Simulation summary

| compound | space group | method | highest polar longitudinal frequency [cm-1] |
|---|---|---|---|
| CaPdPt<sub>2</sub>O<sub>6</sub> | Cmmm, orthorhombic | r2SCAN | 684 |
| Mg4MnTe4Se | I-4 | r2SCAN+rVV10 and HSE06 | 299 |
| La<sub>2</sub>Mo<sub>3</sub>O<sub>12</sub> | P-42<sub>1</sub>m, tetragonal | r2SCAN | 987 |
| Bi<sub>3</sub>InS<sub>6</sub> | R3m, rhombohedral | r2SCAN and r2SCAN+rVV10 | 279 |
| RbFeSe<sub>2</sub> | C2/c, monoclinic | r2SCAN+rVV10 and HSE06 | 301 |
| La2FeGaO6 | P21/c | r2SCAN+U and HSE06 | 655 |
| BaSrSiO<sub>4</sub> | P2<sub>1</sub>2<sub>1</sub>2<sub>1</sub>, orthorhombic | r2SCAN | 1005 |
| Ba<sub>3</sub>Ca<sub>3</sub>As<sub>4</sub>P<sub>2</sub> | P-62m, hexagonal | r2SCAN and r2SCAN+rVV10 | 243 |
| MgV4O8 | C2 | r2SCAN+U and HSE06 | 756 |
| P | Pm, monoclinic | r2SCAN and r2SCAN+rVV10 | 469 |
| AgZn3(CO3)4 | C2 | r2SCAN and HSE06 | 1566 |
| Sr2ZnIrO6 | I4/m | r2SCAN and HSE06 | 742 |
| OsSbTe | P2<sub>1</sub>/c, monoclinic | r2SCAN | 249 |
| TaON | C2/m | r2SCAN | 1038 |
| AgIn5Te4Se4 | P-42m | r2SCAN and r2SCAN+rVV10 | 214 |
| Na2ThF6 | P321 | r2SCAN | 475 |
| CaGeSe2 | Pm | r2SCAN and r2SCAN+rVV10 | 239 |
| Ba3Cu2O5 | Immm | r2SCAN and HSE06 | 569 |
| Na3Sr3GaAs4 | P63mc | r2SCAN and r2SCAN+rVV10 | 246 |
| MgGaAlTe<sub>2</sub>Se<sub>2</sub> | P1, triclinic | r2SCAN and r2SCAN+rVV10 | 368 |
| SnV<sub>4</sub>S<sub>8</sub> | F-43m, cubic | r2SCAN+U and PBEsol+U | 407 |
| Ag2S2O7 | P-1 | r2SCAN | 1319 |
| chalcopyrite CaGeN<sub>2</sub> | - | r2SCAN | 822 |
| AuS | C2/m, monoclinic | r2SCAN and r2SCAN+rVV10 | 346 |
| Ba3Ga4O9 | P-1 | r2SCAN | 760 |
| MnNb2O6 | Pbcn | r2SCAN+U and HSE06 | 874 |
| beta-PrZnPO | - | r2SCAN | 525 |
| KNaSe | Pnma, orthorhombic | r2SCAN and r2SCAN+rVV10 | 218 |